First-principles data

HSE06 predicts that a vacancy–P defect pair (V_O–P_Si) in quartz (SiO2) (P3_221) (remark: the host may rearrange around P_Si–v_O(+2)) has a defect magnetic moment μ in the q = +2 state of 1 Bohr magnetons.
HSE06 predicts that Te on As's site next to a vacancy of Ga in zinc-blende GaAs (F-43m) has a defect magnetic moment μ in the q = 0 state of 2 Bohr magnetons, a defect magnetic moment μ in the q = -1 state of 1 Bohr magnetons and a defect magnetic moment μ in the q = -2 state of 0 Bohr magnetons.
HSE06 predicts that a Si–La defect pair (Si_Al–La_Al) in alpha-Al2O3 (remark: some electrons of La_Al–Si_Al(-3) may be the host's own) has a defect magnetic moment μ in the q = -3 state of 0 Bohr magnetons.
HSE06 gives Ge vacancy in zinc-blende SiGe (F-43m) (an ordered alloy) (remark: v_Ge(-3) can rearrange into a lower defect) a defect magnetic moment μ in the q = -3 state of 1 Bohr magnetons.
HSE06 gives a S–P defect pair (S_Si–P_Si) in diamond cubic Si (Fd-3m) a defect magnetic moment μ in the q = +1 state of 0 Bohr magnetons and a defect magnetic moment μ in the q = 0 state of 1 Bohr magnetons.